rhombohedral SbI3 [R-3], Te on Sb's site, in equilibrium with the phases into which the crystal would decompose by r²SCAN+rVV10 with HSE06 band edges → formation energy ΔEf with the Fermi level at the center of the bandgap 1.86 eV
Cs3B6H12Se4Br [P63mc, no. 186], H self-interstitial, in equilibrium with the host's decomposition products by r²SCAN with HSE06 band edges → formation energy ΔEf with the Fermi level at the center of the bandgap 1.10 eV
La3NbO4Se2F2 [Pnma, no. 62], O vacancy defect, 4c site at fractional coordinates (0.28, 0.25, 0.4), growth optimized for forming this defect by r²SCAN with HSE06 band edges (remark: further charges may be stable; By its imaginary polar vibration the perfect crystal would distort at 0 K, and these numbers are for the undistorted form) → formation energy ΔEf with the Fermi level at the center of the bandgap 1.24 eV
LaSeF [P63/mmc, no. 194], Cl incorporated on the Se sublattice, Δμ at the growth limit of lowest defect ΔHf by r²SCAN with HSE06 band edges (remark: further charges may be stable) → formation energy ΔEf with the Fermi level at the center of the bandgap -1.00 eV
RbOH·H2O [Cmc21, no. 36], H self-interstitial, Δμ at the growth limit of lowest defect ΔHf by r²SCAN with HSE06 band edges → formation energy ΔEf with the Fermi level at the center of the bandgap 0.48 eV
Ba3Sr3Sb2N2 [P63/mmc, no. 194], Sb vacancy defect, 2a position (0, 0, 0), optimal growth conditions for forming this defect by r²SCAN+rVV10 with HSE06 band edges (remark: further charges may be stable) → formation energy ΔEf with the Fermi level at the center of the bandgap 0.18 eV
AsF5 [I4/m, no. 87], F vacancy defect, 8h position, fractional coordinates 0.07, 0.26, 0, optimal growth conditions for forming this defect by r²SCAN+rVV10 with HSE06 band edges (remark: By its imaginary polar vibration the perfect crystal would distort at 0 K, and these numbers are for the undistorted form) → formation energy ΔEf with the Fermi level at the center of the bandgap 0.59 eV
alpha-Al2O3 [R-3c], interstitial Si, in the growth that favours it most by r²SCAN with HSE06 band edges → formation energy ΔEf with the Fermi level at the center of the bandgap 6.51 eV
CdS [P63mc, no. 186], S-on-Cd antisite defect, 2b site (1/3, 2/3, 0.17), under the growth conditions most favorable for the defect by r²SCAN+rVV10 with HSE06 band edges → formation energy ΔEf with the Fermi level at the center of the bandgap 2.11 eV
Ba2LaAg5S6 [C2/m, no. 12], Ba vacancy defect, Δμ at the growth limit of lowest defect ΔHf by r²SCAN with HSE06 band edges (remark: further charges may be stable) → formation energy ΔEf with the Fermi level at the center of the bandgap 0.31 eV
Sr2CaO3 [P-3m1, no. 164], H interstitial, Δμ at the growth limit of lowest defect ΔHf by r²SCAN with HSE06 band edges → formation energy ΔEf with the Fermi level at the center of the bandgap 1.00 eV
Ba4B2ON4 [Cmce, no. 64], N vacancy defect, Δμ at the growth limit of lowest defect ΔHf by r²SCAN with HSE06 band edges (remark: further charges may be stable) → formation energy ΔEf with the Fermi level at the center of the bandgap 0.32 eV
Bi2Te3 [C2/m, no. 12], Bi-on-Te antisite defect, 4i site at (0.43, 0, 0.14), under the growth conditions most favorable for the defect by r²SCAN+rVV10 with HSE06 band edges → formation energy ΔEf with the Fermi level at the center of the bandgap 0.73 eV
LiZn(CO3)(OH) [Pmn21, no. 31], N incorporated on the O sublattice, 2a position (0, 0.15, 0.2), optimal growth conditions for forming this defect by r²SCAN with HSE06 band edges (remark: further charges may be stable) → formation energy ΔEf with the Fermi level at the center of the bandgap 3.61 eV
K2Cd(SeO3)2 [R-3m, no. 166], Cl incorporated on the O sublattice, Δμ at the growth limit of lowest defect ΔHf by r²SCAN with HSE06 band edges → formation energy ΔEf with the Fermi level at the center of the bandgap 2.29 eV
10H-SiC [P3m1, no. 156], C vacancy defect, 1a position (0, 0, 0.48), optimal growth conditions for forming this defect by r²SCAN with HSE06 band edges → formation energy ΔEf with the Fermi level at the center of the bandgap 3.40 eV
Ca3MgO4 [Cmmm, no. 65], Mg self-interstitial, Δμ at the growth limit of lowest defect ΔHf by r²SCAN with HSE06 band edges (remark: further charges may be stable) → formation energy ΔEf with the Fermi level at the center of the bandgap 1.38 eV
CdGaAsS [R3m], Li on Cd's site, in the growth that favours it most by r²SCAN with HSE06 band edges (remark: further charges may be stable) → formation energy ΔEf with the Fermi level at the center of the bandgap 0.48 eV
Ba2ScO3F [I4mm], Sc vacancy, in the growth that favours it most by r²SCAN with HSE06 band edges → formation energy ΔEf with the Fermi level at the center of the bandgap 1.17 eV
Mg2CdZnO4 [I-42m, no. 121], H interstitial, Δμ at the growth limit of lowest defect ΔHf by r²SCAN with HSE06 band edges → formation energy ΔEf with the Fermi level at the center of the bandgap 0.16 eV
CuAu-ordered Ga2AsP [P-4m2], O on As's site, in the growth that favours it most by r²SCAN with HSE06 band edges → formation energy ΔEf with the Fermi level at the center of the bandgap 2.21 eV
RuAsSe [P21], O on Se's site, site 2a at 0.16 0.37 0.57, in the growth that favours it most by r²SCAN with HSE06 band edges → formation energy ΔEf with the Fermi level at the center of the bandgap 1.48 eV
ScInO3 [R-3, no. 148], Sc vacancy defect, Δμ at the growth limit of lowest defect ΔHf by r²SCAN with HSE06 band edges (remark: further charges may be stable) → formation energy ΔEf with the Fermi level at the center of the bandgap 3.78 eV
luzonite-type InGa3P4, Ga-on-In antisite defect, Δμ at the growth limit of lowest defect ΔHf by r²SCAN with HSE06 band edges (remark: Its formation energy is below zero at every Fermi level, so either the crystal takes up this defect in bulk, or a competing phase that would limit it isn't listed) → formation energy ΔEf with the Fermi level at the center of the bandgap -0.18 eV
Cu3GaAl2Se6 [C2], Fe on Cu's site, site 2a at 0 0 0, in the growth that favours it most by r²SCAN with HSE06 band edges → formation energy ΔEf with the Fermi level at the center of the bandgap 0.65 eV
HgBeTe2 [I-42d, no. 122], Hg-on-Te antisite defect, Δμ at the growth limit of lowest defect ΔHf by r²SCAN+rVV10 with HSE06 band edges (remark: further charges may be stable) → formation energy ΔEf with the Fermi level at the center of the bandgap 1.81 eV
β-TeO2 [Pbca, no. 61], O vacancy defect, 8c site at fractional coordinates (0.21, 0.08, 0.67), growth optimized for forming this defect by r²SCAN+rVV10 with HSE06 band edges (remark: further charges may be stable) → formation energy ΔEf with the Fermi level at the center of the bandgap 1.27 eV
SrCuScS3 [Cmcm, no. 63], F incorporated on the S sublattice, 8f (0, 0.37, 0.56), growth conditions giving the lowest defect formation energy by r²SCAN with HSE06 band edges → formation energy ΔEf with the Fermi level at the center of the bandgap 1.37 eV
Ga2O3 [Pbcn], F on O's site, site 4c at 0 0.95 0.25, in the growth that favours it most by r²SCAN with HSE06 band edges → formation energy ΔEf with the Fermi level at the center of the bandgap -0.85 eV
MgCoBO4 [Pnma, no. 62], Pr incorporated on the Mg sublattice, Δμ at the growth limit of lowest defect ΔHf by r²SCAN with HSE06 band edges → formation energy ΔEf with the Fermi level at the center of the bandgap 2.80 eV
CuPt-type InGaP2, Mg incorporated on the Ga sublattice, Δμ at the growth limit of lowest defect ΔHf by r²SCAN with HSE06 band edges → formation energy ΔEf with the Fermi level at the center of the bandgap 0.21 eV
NdBi2O4I [P4/mmm, no. 123], Nd vacancy defect, Δμ at the growth limit of lowest defect ΔHf by r²SCAN with HSE06 band edges → formation energy ΔEf with the Fermi level at the center of the bandgap 4.88 eV